First-principles data

| crystal | space group | method | result |
|---|---|---|---|
| Nb₃Sn₇ | P1̄, No. 2 | r2SCAN+rVV10 | cell volume 465.4 Å³; number of atoms in the cell 20; volume per atom 23.27 Å³ |
| BeCd₂SSe₂ | P3m1, No. 156 | DFT (PBEsol) | conventional cell volume (6 atoms) 112.5 Å³ |
| hexagonal-diamond Ge | P63/mmc | GFN1-xTB (tight binding) | unit cell volume (4 atoms) 97.38 Å³ |
| Ta₇Sb₂Se | Pmm2, No. 25 | r2SCAN meta-GGA | unit cell volume 388.6 Å³; number of formula units Z 2 |
| Hf₂PdZn | P4/mmm, No. 123 | MACE-MPA-0 (machine-learned potential) | unit cell volume 72.81 Å³; number of atoms in the cell 4 |
| LiThPt | P4/nmm, No. 129 | r2SCAN meta-GGA | unit-cell volume 131.6 Å³; number of formula units Z 2 |
| MgZnGe₂As₄ | I4̄, No. 82 | r2SCAN+rVV10 | unit cell volume 373.6 Å³; number of formula units Z 2 |
| BaLaPd₄Sn₂ | P6̄m2, No. 187 | r2SCAN meta-GGA | unit cell volume (Z = 1) 193.8 Å³ |
| TaRh2Zn | Fm-3m | rMS-RPBEl | cell volume V (Z = 4) 233.5 Å³; volume per atom 14.59 Å³ |
| CaCrSiO5 | C2/c | r2SCAN meta-GGA | unit cell volume (32 atoms) 351.7 Å³ |
| VWSi₂ | I4mm, No. 107 | r2SCAN meta-GGA | unit cell volume (Z = 2) 123.2 Å³; volume per atom 15.40 Å³ |
| PtCoNiAl | P4mm, No. 99 | DFT (PBE) | unit-cell volume 50.46 Å³; number of atoms in the cell 4 |
| rock-salt TiN | Fm-3m | DFT (PBEsol) | volume of the unit cell 74.85 Å³; number of formula units Z 4; volume per atom 9.356 Å³ |
| Ra₂LaTaO₆ | Fm3̄m, No. 225 | HSE06 hybrid DFT | unit-cell volume 668.4 Å³; number of atoms in the cell 40; volume per atom 16.71 Å³ |
| TiSnS₃Se | Pm, No. 6 | rVV10 | volume of the conventional unit cell (Z = 1) 136.0 Å³ |
| K₅Li₅Sb₂ | P3̄m1, No. 164 | r2SCAN meta-GGA | conventional cell volume 481.4 Å³; number of formula units Z 1 |